Within DFT-HSE06, AgPtO2 (P2/m) is found to have a magnetic moment of 0.00 μB/atom.
Within DFT-r2SCAN, tetragonal ordered Hf₀.₂Zr₀.₈Fe (P4/mmm, no. 123) is found to have a magnetic moment of 0.00 μB/atom.
Within DFT-PBEsol, tetragonal NiCu₂Ir (I4/mmm, no. 139) ((100) plane strained biaxially by -2.4%) is found to have a magnetic moment of 0.19 μB/atom.
Within r²SCAN+rVV10, RbAmS2 (P63/mmc) is found to have a magnetic moment of 1.50 μB/atom.
The (110) surface of EuHg (Pm-3m) (13.4 Å film) was studied in DFT-PBEsol, where its magnetic moment equals 3.52 μB/atom.
Within MS1, orthorhombic NiCo₃Fe₄B₄ (Amm2, no. 38) is found to have a magnetic moment of 1.11 μB/atom.
triclinic Cr₃Ti₄P₆O₂₄ (P1̄, no. 2) was studied in r²SCAN+U, where its magnetic moment equals 0.00 μB/atom.
Li2RhNpO6 (P21/c) was studied in DFT-r2SCAN, where its magnetic moment equals 0.00 μB/atom.